Calculated properties

interface of In₀.₀₆₂₅Al₀.₈₇₅Ga₀.₀₆₂₅N with AlN, coherently strained to (0001)-oriented AlN by HSE06 + spin-orbit coupling (remark: this method failed a lab check: barrier for holes) -> hole barrier from the first layer into the second 0.236 eV
interface of AlₓGa₁₋ₓN (x = 0.5) with AlN, coherently strained to (0001)-oriented AlN by HSE06 + spin-orbit coupling (remark: this method failed a lab check: barrier for holes) -> hole barrier from the first layer into the second 0.451 eV
interface of Al₀.₅₆₂₅Ga₀.₄₃₇₅P₀.₂₅Sb₀.₇₅ with In₀.₀₆₂₅Al₀.₉₃₇₅As₀.₉₃₇₅Sb₀.₀₆₂₅, coherently strained to (110)-oriented InP by HSE06 + spin-orbit coupling -> hole barrier from the first layer into the second 0.692 eV, theoretical first layer's gap 1.124 eV, theoretical second layer's gap 1.744 eV
interface of Cd₀.₂₅Mg₀.₇₅S₀.₉₃₇₅Se₀.₀₆₂₅ with Al₀.₀₆₂₅Ga₀.₉₃₇₅P₀.₈₇₅Sb₀.₁₂₅, coherently strained to (110)-oriented Ge by HSE06 + spin-orbit coupling -> hole barrier from the first layer into the second -2.00 eV, theoretical first layer's gap 3.61 eV, theoretical second layer's gap 1.63 eV
interface of Hg₀.₃₇₅Zn₀.₀₆₂₅Cd₀.₅₆₂₅Se with GaSb, coherently strained to (110)-oriented GaSb by HSE06 + spin-orbit coupling -> hole barrier from the first layer into the second -1.187 eV, theoretical first layer's gap 0.742 eV, theoretical second layer's gap 0.593 eV
Al0.1875Ga0.8125N/Al0.75Ga0.25N on GaN(0001) by HSE06 + spin-orbit coupling (remark: this method failed a lab check: barrier for holes) -> hole barrier from the first layer into the second 0.278 eV
interface of CdSe with GaSb, coherently strained to (110)-oriented GaSb by HSE06 + spin-orbit coupling -> hole barrier from the first layer into the second -1.474 eV, theoretical first layer's gap 1.389 eV, theoretical second layer's gap 0.593 eV
interface of SrZrₓSn₁₋ₓO₃ (x = 0.25) with LaScO₃, coherently strained to (001)-oriented SrZr₀.₂₅Sn₀.₇₅O₃ by a dielectric-dependent hybrid + spin-orbit coupling -> hole barrier from the first layer into the second -0.574 eV, theoretical first layer's gap 5.327 eV, theoretical second layer's gap 6.160 eV
interface of PbSnO₃ with BaZrₓSn₁₋ₓO₃ (x = 0.5), coherently strained to (001)-oriented BaSnO₃ by a dielectric-dependent hybrid + spin-orbit coupling -> hole barrier from the first layer into the second 0.792 eV, theoretical first layer's gap 2.989 eV, theoretical second layer's gap 6.586 eV
interface of β-(AlₓGa₁₋ₓ)₂O₃ (x = 0.375) with β-(AlₓGa₁₋ₓ)₂O₃ (x = 0.75), coherently strained to (010)-oriented β-Al₁.₂₅Ga₀.₇₅O₃ by a dielectric-dependent hybrid + spin-orbit coupling (remark: this method failed a lab check: barrier for holes) -> hole barrier from the first layer into the second 0.147 eV
β-Al0.5In0.5GaO3/β-Al0.25Ga1.75O3 on β-In0.25Ga1.75O3(010) by a dielectric-dependent hybrid + spin-orbit coupling (remark: this method failed a lab check: barrier for holes) -> hole barrier from the first layer into the second 0.118 eV
interface of β-(InₓGa₁₋ₓ)₂O₃ (x = 0.25) with β-Al₀.₇₅In₀.₅Ga₀.₇₅O₃, coherently strained to (001)-oriented β-Al₀.₇₅In₀.₅Ga₀.₇₅O₃ by a dielectric-dependent hybrid + spin-orbit coupling (remark: this method failed a lab check: barrier for holes) -> hole barrier from the first layer into the second 0.023 eV